Computed values

| Compound | Symmetry | Case | Theory | Result |
|---|---|---|---|---|
| AgInSn2 | P4/mmm | - | AM05 | electronic DOS in a window of about ±0.2 eV centered on the Fermi energy 0.391 states/eV per atom; avg. Fermi velocity v_F 9.614 10⁵ m/s |
| Pd5InP | P4/mmm | - | r²SCAN | P 3p electron count per atom (filled states) 3.5; centroid of the occupied P 3p PDOS (E_F = 0) -5.35 eV |
| KMn2FeO6 | C2/m | - | r²SCAN+U | shear modulus of elasticity 36 GPa; Young's modulus E 92 GPa |
| Sc5Ir4Ag | P4/mmm | - | r²SCAN | atomic volume 17.2 Å^3/atom |
| BaAl4O7 | C2/c | holes | r²SCAN+SOC | Seebeck coefficient at 300 K and a carrier concentration of 1e+18 cm⁻³ 683 μV K⁻¹; Seebeck coefficient at 300 K and a carrier concentration of 1e+19 cm⁻³ 484 μV K⁻¹; Seebeck coefficient at 300 K and a carrier concentration of 1e+20 cm⁻³ 284 μV K⁻¹; Seebeck coefficient at 300 K and a carrier concentration of 1e+21 cm⁻³ 67 μV K⁻¹ |
| NiPdTe2 | Immm | - | HSE06 | highest Ni on-site moment magnitude within atom-centered spheres 0.98 Bohr magnetons |
| Ba6Pt2PI3 | C2/m | - | r²SCAN+rVV10 | total spin moment M_spin with spin–orbit coupling (SOC) 0.00 μB per formula unit |
| C15H14FeO4 | Cc | - | HSE06 | computed band-gap energy 4.35 eV |